DFT results

formula  symmetry  theory  result  experiment
orthorhombic BaYAgSeS₂  Cmcm, #63  r2SCAN+rVV10 shifted to the HSE06 gap  refractive index along the a axis at 589 nm 2.63; RI at 589 nm (along b) 2.57; index of refraction along c at a wavelength of 589 nm 2.62  -
orthorhombic LiAlB₁₄  Imma, #74  r2SCAN shifted to the HSE06 gap  refractive index along the a axis at 589 nm 3.02; RI at 589 nm (along b) 2.98; index of refraction along c at a wavelength of 589 nm 2.96  -
monoclinic Cs₂Ca₂US₆  C2/m, #12  r2SCAN+rVV10 shifted to the HSE06 gap  refractive index at 589 nm nearly normal to the ab plane 2.20; n (λ = 589 nm, E at 5° to a) 2.30; RI at 589 nm (along b) 2.32  -
trigonal KBaUBr₆  P3̄1c, #163  r2SCAN+U shifted to the HSE06 gap  ordinary index n_o at 589 nm (E ⊥ c) 1.77; index of refraction along c at a wavelength of 589 nm 1.74  -
monoclinic C₁₆H₁₇BrO₄  P2₁, #4  r2SCAN+rVV10 shifted to the HSE06 gap  RI at 589 nm (along b) 1.65; n (λ = 589 nm, E at 45° to a) 1.70; principal refractive index at 589 nm (axis inclined 18° to c) 1.80  -
C7H8MnN4O3  P-1  r2SCAN+rVV10 shifted to the HSE06 gap  n (λ = 589 nm, E at 35° to a) 1.64; refractive index at 589 nm in a direction 48° from the b axis 1.86; principal refractive index at 589 nm (axis inclined 28° to c) 2.25  -
CsAgTiF6  P312  r2SCAN shifted to the HSE06 gap  ordinary index n_o at 589 nm (E ⊥ c) 1.51; index of refraction along c at a wavelength of 589 nm 1.48  -
Tl3PaV2Te6  C2/m  r2SCAN+rVV10 shifted to the HSE06 gap  RI at 589 nm (along b) 3.66; principal refractive index at 589 nm (axis inclined 19° to c) 3.54; n (λ = 589 nm, E at 36° to a) 3.61  -
monoclinic Ag₂CuF₄  C2/m, #12  r2SCAN shifted to the HSE06 gap  RI at 589 nm (along b) 1.81; n (λ = 589 nm, E at 4° to a) 1.96; refractive index at 589 nm nearly normal to the ab plane 2.03  -
rhombohedral Tl₄Pm₃BiS₈  R3̄m, #166  r2SCAN+rVV10 shifted to the HSE06 gap  ordinary index n_o at 589 nm (E ⊥ c) 3.10; index of refraction along c at a wavelength of 589 nm 3.13  -
orthorhombic Np₂OCl₈  Immm, #71  r2SCAN+rVV10 shifted to the HSE06 gap  refractive index along the a axis at 589 nm 1.80; RI at 589 nm (along b) 2.02; index of refraction along c at a wavelength of 589 nm 1.94  -
B-niobium pentoxide  C2/c, #15  r2SCAN shifted to the HSE06 gap  n (λ = 589 nm, E at 52° to a) 2.28; RI at 589 nm (along b) 2.38; principal refractive index at 589 nm (axis inclined 37° to c) 2.49  refractive index = 2.64 (B, at 632.8 nm)